DFT results

hexagonal InScZn (P6$_{3}$mc), (11-20) face, 6.7 Å thick by MACE-MPA-0 (machine-learned potential) → surface energy γ 1.06 J m-2
orthorhombic AgBaGdSe$_{3}$ (Cmcm) by r2SCAN+rVV10 → centre of gravity of the occupied Gd 4f states with respect to the top of the valence band -4.87 eV, Se 4p orbital occupancy per atom 4.9, centre of gravity of the occupied Se 4p states with respect to the top of the valence band -2.16 eV
orthorhombic B$_{3}$Na$_{3}$O$_{9}$Yb$_{2}$ (Amm2) by r²SCAN → E_above_hull 15 meV per atom, cohesive energy of the solid 5.75 eV atom⁻¹, density ρ 5.36 g/cm3, formation energy per atom including spin-orbit coupling -2.742 eV atom⁻¹
Cu4MnSi2S7 (C2) by WC (remark: doubtful: it includes the strain energy of another functional's geometry) → formation energy -0.52 eV atom⁻¹